Simulation summary

Calculations on FeCaTeO6 (space group P312) (up-up-down magnetic order) with GGA-PBEsol (remark: doubtful) yield an energy relative to the FM-initialized state of 5.135 meV per Fe atom. Calculations on Sr3Fe3Si2NbO14 (space group P321) (120° spin configuration) with PBEsol+U yield an energy relative to the FM-initialized state of -37.57 meV per Fe atom.